Simulation summary

| Crystal | Space group | Case | Theory | Remark | Largest eigenvalue of κ_lat (r2SCAN+U, phonon BTE, T = 300 K) [W/mK] | r2SCAN+U BTE mean phonon thermal conductivity at 300 K neglecting phonon-isotope scattering [W/mK] | Lattice thermal conductivity along the a axis at 300 K from the Boltzmann transport equation with r2SCAN+U [W/mK] | r2SCAN+U phonon thermal conductivity in the b direction at 300 K from the Boltzmann transport equation [W/mK] | Lattice thermal conductivity along the c axis at 300 K (BTE, r2SCAN+U) [W/mK] |
|---|---|---|---|---|---|---|---|---|---|
| V3CrRbO8 | Cm, no. 8 | temperature: 300 | r2SCAN+U | without scattering by spins | 13.62 | 7.62 | 4.31 | 13.62 | 4.79 |
| alpha-VNaO2 | - | temperature: 300 | r2SCAN+U | without scattering by spins | 14.31 | 11.94 | 14.30 | 13.88 | 8.37 |